Formula  Theory  Work of separation [J/m^2]  d_min (film–substrate) [Å]  Potential step due to the interface dipole [eV]
cubic CdSe (110) with an orthorhombic MoO3 (100) overlayer  r2SCAN+rVV10  0.227  2.77  0.935
orthorhombic Zn2SnO4 (101) [spinel (111)] with an orthorhombic AlGaN2 (010) [wurtzite (10-10)] overlayer  r2SCAN+rVV10  2.12  1.88  0.360